DFT results

According to PBEsol, Be25As2Te27 in R3m (two solute atoms far from each other) (remark: doubtful: the cell, or its vacuum, may be too small for this result) has an interaction energy of the pair (negative for attraction) of -0.189 eV.

According to TM, W9Mo2Si16 in C2 (middle impurity pair) (remark: doubtful: it includes the strain energy of another functional's geometry) has an interaction energy of the pair (negative for attraction) of -1.329 eV.

According to CHGNet 0.3.0 (machine-learned potential), Rb6Zr3S2F16 in P1 (middle impurity pair) has an interaction energy of the pair (negative for attraction) of -2.305 eV.

According to r2SCAN, Zn6AgTi7O21 in P1 (pair in the close arrangement) has an interaction energy of the pair (negative for attraction) of -0.293 eV.

At the r2SCAN level, Sr3Ca15Bi2Te16 in P1 (pair in the close arrangement) (remark: doubtful: the cells may be in different spin or electronic states, so their differences needn't come from the stated change) shows an interaction energy of the pair (negative for attraction) of -0.841 eV.

At the WC level, Ga8RhSe7 in Pm (middle impurity pair) (remark: doubtful: it includes the strain energy of another functional's geometry) shows an interaction energy of the pair (negative for attraction) of -0.105 eV.

According to PBEsol, MgZn3Sn2SO7 in Cm (middle pair) has an interaction energy of the pair (negative for attraction) of -0.768 eV.

According to PBEsol, Ca4Y7PbO16 in Cm (pair in the close arrangement) has an interaction energy of the pair (negative for attraction) of -0.668 eV.

At the PET-OMat-S+D3(BJ) (machine-learned potential) level, Bi6As2SbS11 in P1 (two solute atoms far from each other) (remark: doubtful: the cells may differ in a second way, such as a distortion that only some of them made, so their differences needn't come from the stated change) shows an interaction energy of the pair (negative for attraction) of -1.195 eV.

According to PET-OMAD-S (machine-learned potential), Nb9SeS8 in Cc (middle impurity pair) has an interaction energy of the pair (negative for attraction) of 0.059 eV.